1. Na2SbAsSe4 (space group P1): evGW0 from r2SCAN smallest direct gap from eigenvalue self-consistent GW0 1.98 eV
2. MgGa2GeN4 (space group Pmn21): evGW0 from r2SCAN smallest direct gap from eigenvalue self-consistent GW0 4.16 eV
3. Ca2Ga2Se2S3 (space group P-3m1): evGW0 from r2SCAN smallest direct gap from eigenvalue self-consistent GW0 2.73 eV